Computed values

formula; space group; theory; unit-cell volume (16 atoms) [Å³]
Sc₃Hf₂Ga₃; No. 193; DFT (r2SCAN); 327.5